First-principles data

AlInP₂ in No. 122, V_In by r2SCAN with HSE06 band edges (remark: further charges may be stable) -> (3+/+) charge transition level above the VBM 0.59 eV, (3+/+) charge transition level below the CBM 1.77 eV, (+/−) charge transition level above the VBM 1.11 eV, (+/−) charge transition level below the CBM 1.25 eV, (−/2−) charge transition level above the VBM 1.19 eV, (−/2−) charge transition level below the CBM 1.17 eV
MgGa2SiN4 in I-42m, Li on Mg's site by r2SCAN with HSE06 band edges (remark: further charges may be stable) -> (0/−) charge transition level above the VBM 1.04 eV, (0/−) charge transition level below the CBM 3.15 eV
AsPRu in No. 31, C_P by r2SCAN with HSE06 band edges (remark: further charges may be stable) -> (+/−) charge transition level above the VBM 0.66 eV, (+/−) charge transition level below the CBM 0.34 eV
N₃ScY₂ in No. 164, Hᵢ by DD-RSH-CAM -> (+/0) charge transition level above the VBM 0.99 eV, (+/0) charge transition level below the CBM 0.00 eV
BN in F-43m, C on B's site next to Si on B's site by HSE06 -> (2+/0) charge transition level above the VBM 3.76 eV, (2+/0) charge transition level below the CBM 2.03 eV
amorphous Na2Si2O5, Ti on Si's site, mean over sites by HSE06 (remark: this method failed its lab check; a learned potential made the glass; HSE06 spreads holes too much in silica) -> (0/−) charge transition level above the VBM 4.53 eV, (0/−) charge transition level below the CBM 0.69 eV
sapphire (Al₂O₃), (Hf_Al + Ge_Al) complex by r2SCAN -> (2+/0) charge transition level above the VBM 3.90 eV, (0/−) charge transition level above the VBM 5.93 eV, (−/2−) charge transition level above the VBM 6.23 eV
Hg2(AsO4)F in C2/c, O vacancy, site 8f at 0.14 0.3 0.36 by DD-RSH-CAM (remark: further charges may be stable) -> (2+/0) charge transition level above the VBM 2.81 eV, (2+/0) charge transition level below the CBM 0.94 eV
anti-bixbyite Mg₃P₂, Mgᵢ by HSE06 (remark: further charges may be stable) -> (2+/+) charge transition level above the VBM 2.08 eV, (2+/+) charge transition level below the CBM 0.16 eV, (+/0) charge transition level above the VBM 2.20 eV, (+/0) charge transition level below the CBM 0.04 eV
O₅Ta₂ in No. 8, Nb_Ta, site 2a at 0.48 0 0.45 by HSE06 -> (0/−) charge transition level above the VBM 4.19 eV, (0/−) charge transition level below the CBM 0.44 eV
trirutile O₆Sb₂Zn, Si_Sb by r2SCAN with HSE06 band edges -> (0/−) charge transition level above the VBM 1.28 eV, (0/−) charge transition level below the CBM 1.48 eV
AuCuSe₄ in No. 11, I_Se, site 2e at 0.65 0.25 0.07 by HSE06 (remark: further charges may be stable) -> (+/0) charge transition level above the VBM 0.47 eV, (+/0) charge transition level below the CBM 0.02 eV